First-principles data

r2SCANh predicts that AlZnON in #29 has a net magnetic moment of 0.00 μB per formula unit.
DFT (r2SCAN) gives Al₂Rh₅Er₃ in #166 (remark: 4f moments left out) a total spin moment of 0.00 μB per formula unit.
HSEsol predicts that BeZn₃Te₄ in #215 has a magnetic moment per formula unit of 0.00 μB.
r2SCAN+rVV10 gives MgNa₃P₂O₆N in #20 a net magnetic moment of 0.00 μB per formula unit.
PBEsol+SOC gives Mn₃N₂ in #139 (remark: other calculations of this phase find no net moment) a total magnetic moment of 6.50 μB/formula unit.
DFT (PBE) gives NiTiGe in #62 a total magnetization of 0.00 μB per formula unit.
DFT (r2SCAN) predicts that Li5NBr2 in Immm has a total spin moment of 0.00 μB per formula unit.
DFT (r2SCAN) gives TlZr₅C₄Sb in #160 a magnetic moment of 0.00 μB/formula unit.
DFT (r2SCAN) predicts that MnTi₂B₂ in #127 has a magnetic moment of 0.00 μB/formula unit.
r2SCAN+rVV10 gives CrNiO₃ in #161 a total spin moment of 4.0 μB per formula unit.
DFT (r2SCAN) gives La3RhSn in Amm2 a total magnetic moment of 0.24 μB/formula unit.
PBE+U gives SrCr2V2O8 in P1 (remark: another spin order may be lower) a total spin moment of 8.00 μB/formula unit.
r2SCAN+rVV10 predicts that La2PCl2 in R-3m has a net magnetic moment of 0.00 μB/formula unit.
DFT (PBE) predicts that ilmenite-type CaPbO3 in R-3 has a total magnetic moment per formula unit of 0.00 μB.
DFT (PBE) predicts that Eu3Ge4 in Immm has a total magnetic moment per formula unit of 7.56 Bohr magnetons.
r2SCAN+rVV10 predicts that MgK₂Br₄ in #65 has a total magnetic moment of 0.00 μB/formula unit.